Calculated properties

At the HSE06 level, Ga4NP2Sb (Pmm2) shows a density of states within about 0.2 eV of the Fermi energy of 0.067 states/eV per atom. According to r²SCAN, intermetallic Sc3MgAu4 (#166) has an elastic stiffness constant C11 of 171 GPa, an elastic stiffness constant C12 of 84.1 GPa, an elastic stiffness constant C13 of 67.6 GPa, an elastic stiffness constant C33 of 176 GPa, an elastic stiffness constant C44 of 33.9 GPa and an elastic stiffness constant C14 of -6.8 GPa. At the r²SCAN level, EuNiAl9 (P63/mmc) shows a Bader partial charge averaged over Eu sites of 1.23 e, a Bader partial charge averaged over Ni sites of -4.29 e and a Bader partial charge averaged over Al sites of 0.34 e. According to r²SCAN+U, bonshtedtite (Na3Fe(CO3)(PO4)) has a bulk modulus B of 72 GPa. According to r²SCAN+U, Sr6CoRu2O12 (strontium cobalt ruthenium oxide) (#12) has a mean phonon frequency ⟨ω⟩ for Sr atoms of 134 cm^-1, a mean phonon frequency ⟨ω⟩ for Co atoms of 233 cm^-1, a mean phonon frequency ⟨ω⟩ for Ru atoms of 273 cm^-1 and a mean phonon frequency ⟨ω⟩ for O atoms of 380 cm^-1. At the r²SCAN level, Dy5P4S (#87) shows a bulk modulus B of 95 GPa. At the r²SCAN level, intermetallic Ni2Cu3Au4 (#12) shows an average atomic basin volume of nickel from Bader analysis of 11.1 Å^3, an average atomic basin volume of copper from Bader analysis of 11.0 Å^3 and an average atomic basin volume of gold from Bader analysis of 17.6 Å^3. According to r²SCAN+U, LiSrCoF6 (lithium strontium cobalt fluoride) (#14) has a highest lattice vibrational frequency of 603 cm^-1, a highest long-wavelength LO phonon frequency ωLO of 603 cm^-1, an arithmetic mean of the phonon frequencies of 268 cm^-1, a Debye temperature θD from the average phonon frequency of 515 K, a max. phononic bandgap width of 0 cm^-1 and a zero-point energy of 49.9 meV/atom. At the MACE-MPA-0 (machine-learned potential) level, TbMn2B2 (terbium manganese boride) (#139) (remark: not the ground state; without LO-TO splitting) shows a highest optical phonon frequency at Γ of 460 cm^-1. At the r²SCAN with spin–orbit coupling level, ZrTiSe4 (P2/m) (remark: The undoped crystal's own electrons and holes change the coefficient by 10 μV/K or more up to 10¹⁹ per cm³ at 300 K, up to 10²⁰ at 600 K and up to 10²⁰ at 900 K, and the second set's often at heavier doping and lower temperature too. Those values hang on the overlap, and on giving electrons and holes the same relaxation time. r2SCAN can close a real gap. HSE06 gives these bands a gap of 0.23 eV) shows a Seebeck coefficient S of the undoped material at 300 K along the principal axis of lowest conductivity of 71 μV/K, a Seebeck coefficient S of the undoped material at 600 K along the principal axis of lowest conductivity of 129 μV/K and a Seebeck coefficient S of the undoped material at 900 K along the principal axis of lowest conductivity of 140 μV/K. At the r²SCAN+rVV10 level, BaY2Te4 (barium yttrium telluride) (#62) shows a square root of the per-axis mean-square displacement (MSD) of Ba at 298 K of 0.111 Å, a square root of the per-axis mean-square displacement (MSD) of Y at 298 K of 0.103 Å and a square root of the per-axis mean-square displacement (MSD) of Te at 298 K of 0.104 Å. According to r²SCAN+U+rVV10, KCaVCl6 (potassium calcium vanadium chloride) (#163) has a site-projected magnetic moment of V of 1.76 μB. At the r²SCAN level, CaBiGaB2O7 (#35) shows an elastic shear modulus of 75.9 GPa, a tensile modulus of 195 GPa, a Poisson ratio of 0.29, a calculated density of 5.70 g/cc, a bulk modulus under hydrostatic loading of 152 GPa and a universal anisotropy factor AU of 0.08. At the r²SCAN level, MoAlP (molybdenum aluminum phosphide) (#107) shows a Fermi-level density of states of 0.082 per eV per atom. According to r²SCAN, corundum-type Mg4Ta2O9 (P-3c1) has a binding energy Eb of the Frohlich hole polaron of 406 meV and a Fröhlich binding energy for electrons of 247 meV. According to r²SCAN+U, LiCeSn2Br8 (P2/m) has a saturation magnetisation μ_0M_s of 0.028 T.